Calculated properties

1. CaLa5In6 (Cmmm): r²SCAN real relative permittivity (n² − k²) at 633 nm -4.7, imaginary part of the dielectric function at 633 nm 25
2. CoAlB$_{2}$O$_{6}$ (R$\bar{3}$, No. 148), temperature: 300: Boltzmann equation in the hybrid HSE06 directionally averaged HSE06 κ$_{L}$ at 300 K 46.4 W m-1 K-1, HSE06-BTE phonon thermal conductivity at 300 K, minimised over all directions 39.82 W m-1 K-1, κ$_{L}$ anisotropy (max/min) at 300 K from the HSE06 phonon BTE 1.25, phonon ⟨Γ/ω⟩ at 300 K (HSE06, BTE) 0.51 %, wave-like tunneling fraction of κ$_{L}$ at 300 K from the Boltzmann transport equation with HSE06 0.64 %
3. KGdP4O12 (P21), 155Gd Mössbauer spectrum: r²SCAN gadolinium isomer shift δ$_{IS}$ (rel. to source in SmPd$_{3}$ matrix) 0.62 mm/s, Gd Mössbauer quadrupole coupling constant e²qQ 2.08 mm/s, EFG tensor eigenvalue V$_{zz}$ for Gd 4.72 ×10²¹ V/m², asymmetry parameter of the electric field gradient at Gd 0.73
4. AlIrZrMg (F$\bar{4}$3m, No. 216): WC (remark: without LO-TO splitting) highest Γ-point phonon frequency 334 1/cm
5. PtLa$_{4}$Te$_{3}$ (Cmmm, No. 65): r2SCAN+rVV10 average Bader charge of La 1.55 e, average Bader charge of Pt -2.07 e, average Bader charge of Te -1.37 e
6. Sr$_{2}$RbNCl$_{2}$ (P$\bar{3}$m1, No. 164): DD-RSH-CAM with spin-orbit coupling computed band-gap energy 3.33 eV
7. Rb$_{2}$K$_{2}$NaF$_{5}$ (C2/m, No. 12): PBEsol lowest q = 0 optical phonon frequency ν$_{opt}$ (minus sign if imaginary) 62.82 1/cm, average ε$_{∞}$ 2.079, polarization-averaged long-wavelength refractive index 1.442
8. Nb$_{3}$SeI$_{3}$Br$_{3}$Cl (P3m1, No. 156): HSE06 computed energy band gap of an isolated layer 1.61 eV
9. α-bismuth tetratitanate: r²SCAN B$_{0}$ 125 GPa
10. Ga$_{2}$Zn$_{3}$ (R$\bar{3}$m, No. 166): r²SCAN Zn 3d contribution to N(E$_{F}$) in states per eV per Zn atom 0.005, Ga 4s contribution to N(E$_{F}$) in states per eV per Ga atom 0.080, Ga 4p contribution to N(E$_{F}$) in states per eV per Ga atom 0.20
11. polar orthorhombic hafnia, Cu$_{i}$ migration, q = +2, unpaired electrons: 1: RPA+ on HSE06's orbitals (remark: this method missed its lab check) [0 0 1] migration barrier 1.97 eV
12. V$_{2}$AuAgS$_{4}$ (P$\bar{3}$m1, No. 164): r²SCAN average Bader charge of Ag 0.30 e, average Bader charge of Au 0.16 e, average Bader charge of V 1.43 e, average Bader charge of S -0.83 e